monoclinic Ca3Ge2P4 [P21/c], Si_P, site 4e at 0.49 0.2 0.77
functional: r²SCAN with HSE06 band edges
zero phonon line (electron capture at charge 0): 0.90 eV
relaxation energy (electron capture at charge 0): 0.20 eV
mean phonon energy (electron capture at charge 0): 30 meV
lower bound on the Huang Rhys factor (electron capture at charge 0): 6.7
classical barrier to nonradiative capture (electron capture at charge 0): 0.63 eV
emission peak if radiative (electron capture at charge 0): 0.71 eV

wurtzite AlN [P63mc], interstitial Mn
functional: HSE
zero phonon line (electron capture at charge +2): 3.06 eV
relaxation energy (electron capture at charge +2): 0.66 eV
mean phonon energy (electron capture at charge +2): 90 meV
lower bound on the Huang Rhys factor (electron capture at charge +2): 7.4
classical barrier to nonradiative capture (electron capture at charge +2): 2.17 eV
emission peak if radiative (electron capture at charge +2): 2.40 eV

Li2ZnSnSe4 [Pc], Cr on Sn's site
functional: r²SCAN with HSE06 band edges
zero phonon line (hole capture at charge -1): 1.69 eV
relaxation energy (hole capture at charge -1): 0.45 eV
mean phonon energy (hole capture at charge -1): 25 meV
lower bound on the Huang Rhys factor (hole capture at charge -1): 18.1
classical barrier to nonradiative capture (hole capture at charge -1): 0.85 eV
emission peak if radiative (hole capture at charge -1): 1.24 eV

cubic diyttrium tricarbonate [I213], Li_i
functional: r²SCAN with HSE06 band edges
remark: further charges may be stable
zero phonon line (hole capture at charge 0): 5.88 eV
relaxation energy (hole capture at charge 0): 2.68 eV
mean phonon energy (hole capture at charge 0): 98 meV
classical barrier to nonradiative capture (hole capture at charge 0): 0.95 eV
emission peak if radiative (hole capture at charge 0): 3.20 eV
emission width at 300 K (hole capture at charge 0): 1.23 eV

chalcopyrite MgSnSb2, O_Sb
functional: r²SCAN+rVV10 with HSE06 band edges
zero phonon line (electron capture at charge 0): 0.70 eV
relaxation energy (electron capture at charge 0): 0.31 eV
mean phonon energy (electron capture at charge 0): 16 meV
lower bound on the Huang Rhys factor (electron capture at charge 0): 19.3
classical barrier to nonradiative capture (electron capture at charge 0): 0.12 eV
emission peak if radiative (electron capture at charge 0): 0.39 eV

2H-tungsten(IV) selenide, V_W
functional: HSE
zero phonon line (electron capture at charge 0): 1.00 eV
relaxation energy (electron capture at charge 0): 0.09 eV
mean phonon energy (electron capture at charge 0): 17 meV
lower bound on the Huang Rhys factor (electron capture at charge 0): 5.1
classical barrier to nonradiative capture (electron capture at charge 0): 2.40 eV
emission peak if radiative (electron capture at charge 0): 0.92 eV

CaFe2O4-type strontium yttrate, V_O, site 4c at 0.49 0.25 0.28
functional: DD-RSH-CAM
remark: further charges may be stable
zero phonon line (hole capture at charge +1): 3.94 eV
relaxation energy (hole capture at charge +1): 1.09 eV
mean phonon energy (hole capture at charge +1): 49 meV
lower bound on the Huang Rhys factor (hole capture at charge +1): 22.2
classical barrier to nonradiative capture (hole capture at charge +1): 1.85 eV
emission peak if radiative (hole capture at charge +1): 2.84 eV

RbCu2VS4 [Ama2], Mo on V's site
functional: r²SCAN with HSE06 band edges
remark: further charges may be stable
zero phonon line (hole capture at charge 0): 1.28 eV
relaxation energy (hole capture at charge 0): 0.24 eV
mean phonon energy (hole capture at charge 0): 40 meV
lower bound on the Huang Rhys factor (hole capture at charge 0): 6.0
classical barrier to nonradiative capture (hole capture at charge 0): 1.16 eV
emission peak if radiative (hole capture at charge 0): 1.05 eV

monoclinic aluminum orthoniobate, V_O, site 4i at 0.14 0 0.03
functional: r²SCAN with HSE06 band edges
zero phonon line (hole capture at charge +1): 3.87 eV
relaxation energy (hole capture at charge +1): 1.53 eV
mean phonon energy (hole capture at charge +1): 54 meV
lower bound on the Huang Rhys factor (hole capture at charge +1): 28.1
emission peak if radiative (hole capture at charge +1): 2.34 eV

orthorhombic silver orthothiophosphate [Pmn21], V_S, site 4b at 0.22 0.66 0.57
functional: r²SCAN with HSE06 band edges
remark: further charges may be stable
zero phonon line (electron capture at charge +1): 1.82 eV
relaxation energy (electron capture at charge +1): 0.90 eV
mean phonon energy (electron capture at charge +1): 31 meV
classical barrier to nonradiative capture (electron capture at charge +1): 0.23 eV
emission peak if radiative (electron capture at charge +1): 0.92 eV
emission width at 300 K (electron capture at charge +1): 0.54 eV

tetragonal ordered Mg0.5Hg0.5Se [P-4m2], V_Mg
functional: r²SCAN+rVV10 with HSE06 band edges
remark: further charges may be stable
zero phonon line (electron capture at charge -1): 0.70 eV
relaxation energy (electron capture at charge -1): 0.51 eV
mean phonon energy (electron capture at charge -1): 16 meV
lower bound on the Huang Rhys factor (electron capture at charge -1): 31.1
classical barrier to nonradiative capture (electron capture at charge -1): 0.02 eV

chalcopyrite magnesium germanium diphosphide, C_P
functional: r²SCAN with HSE06 band edges
zero phonon line (electron capture at charge 0): 1.75 eV
relaxation energy (electron capture at charge 0): 0.34 eV
mean phonon energy (electron capture at charge 0): 36 meV
lower bound on the Huang Rhys factor (electron capture at charge 0): 9.4
classical barrier to nonradiative capture (electron capture at charge 0): 1.49 eV
emission peak if radiative (electron capture at charge 0): 1.42 eV